Simulation summary

With r2SCAN+U, we obtain for monoclinic Sr₅Fe₄WO₁₅ [C2/m] a field gradient Vzz (W) of -2.77 ×10²¹ V/m² and a field gradient's asymmetry (W) of 0.18.

With r2SCAN+U, we obtain for monoclinic La₂CoF₈ [C2/m] a field gradient Vzz (La) of -8.52 ×10²¹ V/m², a field gradient's asymmetry (La) of 0.93, a quadrupole coupling size (La) of 42.4 MHz, a highest NQR line (La) of 8.25 MHz, a field gradient Vzz (Co) of -9.39 ×10²¹ V/m² and a field gradient's asymmetry (Co) of 0.51.

With r²SCAN, we obtain for orthorhombic TaRuIrPt [Pmmm] a field gradient Vzz (Ta) of -2.54 ×10²¹ V/m², a quadrupole coupling size (Ta) of 195 MHz, a highest NQR line (Ta) of 40.4 MHz and a field gradient's asymmetry (Ru) of 0.83.

With r²SCAN, we obtain for orthorhombic K₂Co₂PdSe₄ [Fmmm] a field gradient Vzz (K) of -1.10 ×10²¹ V/m², a field gradient's asymmetry (K) of 0.66, a quadrupole coupling size (K) of 1.61 MHz, a highest NQR line (K) of 0.862 MHz, a field gradient Vzz (Co) of 10.3 ×10²¹ V/m² and a field gradient's asymmetry (Co) of 0.61.

Calculations on HfMnGe [P-62m] with r²SCAN yield a field gradient Vzz (Hf) of -5.40 ×10²¹ V/m², a field gradient's asymmetry (Hf) of 0.16, a quadrupole coupling size (Hf) of 440 MHz, a highest NQR line (Hf) of 94.1 MHz, a field gradient Vzz (Mn) of 0.88 ×10²¹ V/m² and a field gradient's asymmetry (Mn) of 0.80.

With r2SCAN+rVV10, we obtain for Pa2SeCl8 [C2/m] a field gradient Vzz (Pa) of -25.7 ×10²¹ V/m², a field gradient's asymmetry (Pa) of 0.58, a field gradient Vzz (Se) of 4.25 ×10²¹ V/m² and a field gradient's asymmetry (Se) of 0.13.

With r²SCAN, we obtain for ZrTiCo11 [Imm2] a field gradient Vzz (Zr) of -1.46 ×10²¹ V/m², a field gradient's asymmetry (Zr) of 0.26, a quadrupole coupling size (Zr) of 6.23 MHz, a highest NQR line (Zr) of 1.85 MHz, a field gradient Vzz (Ti) of -2.54 ×10²¹ V/m² and a field gradient's asymmetry (Ti) of 0.56.

With r²SCAN, we obtain for Y2Mo3Si4 [P21/c] a field gradient Vzz (Y) of 3.43 ×10²¹ V/m² and a field gradient's asymmetry (Y) of 0.61.

With r²SCAN, we obtain for LaNiZn2 [Cmcm] a field gradient Vzz (La) of -7.56 ×10²¹ V/m², a field gradient's asymmetry (La) of 0.18, a quadrupole coupling size (La) of 37.7 MHz, a highest NQR line (La) of 8.04 MHz, a field gradient Vzz (Ni) of 9.51 ×10²¹ V/m² and a field gradient's asymmetry (Ni) of 0.05.

Calculations on orthorhombic Tl₂(HF₂)F [Immm] with r2SCAN+rVV10 yield a field gradient Vzz (H) of 0.78 ×10²¹ V/m², a field gradient's asymmetry (H) of 0.01, a quadrupole coupling size (H) of 0.054 MHz and a highest NQR line (H) of 0.041 MHz.

Calculations on Y3Fe2Ga9 [Immm] with r²SCAN yield a field gradient Vzz (Fe) of -3.80 ×10²¹ V/m² and a field gradient's asymmetry (Fe) of 0.52.

Calculations on tetragonal Ru₄RhPt₄ [I4/mmm] with r²SCAN yield a field gradient Vzz (Ru) of -1.68 ×10²¹ V/m², a field gradient's asymmetry (Ru) of 0.51, a quadrupole coupling size (Ru) of 18.7 MHz, a highest NQR line (Ru) of 5.37 MHz and a field gradient's asymmetry (Rh) of 0.00.

With r²SCAN, we obtain for rhombohedral CaNiCu₂ [R3m] a field gradient Vzz (Ca) of -3.76 ×10²¹ V/m², a field gradient's asymmetry (Ca) of 0.00, a quadrupole coupling size (Ca) of 3.71 MHz, a highest NQR line (Ca) of 0.796 MHz, a field gradient Vzz (Ni) of 2.97 ×10²¹ V/m² and a field gradient's asymmetry (Ni) of 0.00.

With r²SCAN, we obtain for hexagonal GaV₄N₂S [P-6m2] a field gradient Vzz (Ga) of -15.9 ×10²¹ V/m², a field gradient's asymmetry (Ga) of 0.00, a quadrupole coupling size (Ga) of 65.7 MHz, a highest NQR line (Ga) of 32.9 MHz, a field gradient Vzz (N) of 0.09 ×10²¹ V/m² and a field gradient's asymmetry (N) of 0.00.

With r²SCAN, we obtain for hexagonal Hf₂TaInC₂ [P6₃/mmc] a field gradient Vzz (Hf) of 14.6 ×10²¹ V/m², a field gradient's asymmetry (Hf) of 0.00, a quadrupole coupling size (Hf) of 1187 MHz, a highest NQR line (Hf) of 254 MHz, a field gradient Vzz (Ta) of -6.37 ×10²¹ V/m² and a field gradient's asymmetry (Ta) of 0.00.

Calculations on tetragonal ZrSnTe [I4/mmm] with r²SCAN yield a field gradient Vzz (Te) of -3.05 ×10²¹ V/m² and a field gradient's asymmetry (Te) of 0.00.

With r²SCAN, we obtain for tetragonal Zr₆PdAl [I4/mmm] a field gradient Vzz (Pd) of -0.03 ×10²¹ V/m², a field gradient Vzz (Al) of -2.06 ×10²¹ V/m², a field gradient's asymmetry (Al) of 0.00, a quadrupole coupling size (Al) of 7.32 MHz and a highest NQR line (Al) of 2.20 MHz.

With r²SCAN, we obtain for tetragonal SrYMg₂ [P4/mmm] a field gradient Vzz (Sr) of -2.98 ×10²¹ V/m², a field gradient's asymmetry (Sr) of 0.00, a quadrupole coupling size (Sr) of 21.9 MHz, a highest NQR line (Sr) of 3.66 MHz, a field gradient Vzz (Y) of 4.86 ×10²¹ V/m² and a field gradient's asymmetry (Y) of 0.00.

With r2SCAN+rVV10, we obtain for monoclinic C₆H₄BCl₃N₂Se [C2/m] a field gradient Vzz (B) of -0.35 ×10²¹ V/m², a field gradient's asymmetry (B) of 0.57, a quadrupole coupling size (B) of 0.346 MHz, a highest NQR line (B) of 0.182 MHz, a field gradient Vzz (Se) of 47.7 ×10²¹ V/m² and a field gradient's asymmetry (Se) of 0.61.

Calculations on cubic Nb₆WSn [Pm-3] with r²SCAN yield a field gradient Vzz (Nb) of -11.8 ×10²¹ V/m², a field gradient's asymmetry (Nb) of 0.78, a quadrupole coupling size (Nb) of 91.6 MHz, a highest NQR line (Nb) of 14.5 MHz, a field gradient Vzz (W) of 0.00 ×10²¹ V/m² and a field gradient Vzz (Sn) of 0.00 ×10²¹ V/m².

With r2SCAN+rVV10, we obtain for orthorhombic HgGeS [Pmmn] a field gradient Vzz (Ge) of 8.05 ×10²¹ V/m², a field gradient's asymmetry (Ge) of 0.95, a quadrupole coupling size (Ge) of 38.1 MHz, a highest NQR line (Ge) of 5.87 MHz, a field gradient Vzz (S) of -1.42 ×10²¹ V/m² and a field gradient's asymmetry (S) of 0.79.

With r²SCAN, we obtain for cubic Cs₂LiFe(CN)₆ [Fm-3m] a field gradient Vzz (Cs) of -0.41 ×10²¹ V/m², a field gradient's asymmetry (Cs) of 0.00, a quadrupole coupling size (Cs) of 0.034 MHz, a highest NQR line (Cs) of 0.007 MHz, a field gradient Vzz (Li) of 0.00 ×10²¹ V/m² and a field gradient Vzz (Fe) of 12.0 ×10²¹ V/m².

With r²SCAN, we obtain for YbRu2O6 [P-31m] a field gradient Vzz (Ru) of -3.01 ×10²¹ V/m², a field gradient's asymmetry (Ru) of 0.27, a quadrupole coupling size (Ru) of 33.5 MHz, a highest NQR line (Ru) of 9.90 MHz, a field gradient Vzz (O) of -6.11 ×10²¹ V/m² and a field gradient's asymmetry (O) of 0.38.

With r²SCAN, we obtain for tetragonal CaY₂In₂ [P4/mbm] a field gradient Vzz (Y) of 5.14 ×10²¹ V/m² and a field gradient's asymmetry (Y) of 0.28.